SrRuP in P213; r2SCAN+rVV10; volume: 21.1 Å³/atom
MoReW<sub>6</sub> in P-4m2, 1/1 superlattice; MACE-MPA-0 (machine-learned potential); bulk modulus: 308 GPa
SnCu<sub>4</sub>Mn in F-43m; r2SCAN meta-GGA; density: 8.56 g/cm³; cohesive energy: 3.72 eV/atom; states at Fermi level: 0.15 per eV per atom
CuRbO<sub>2</sub> in Cmcm, gap: HSE06; the Bethe-Salpeter equation (on r2SCAN's bands); binding energy of the lowest singlet exciton by the Bethe-Salpeter equation: 2.225 eV; height of the first bright exciton above the lowest singlet: 1418 meV; separation of the lowest singlet from the first that isn't dark: 680 meV; total oscillator strength of the first bright exciton: 8.28 per nm³; best-polarised oscillator strength of the first bright exciton: 24.8 per nm³; height of the lowest singlet exciton above the lowest triplet: 614.1 meV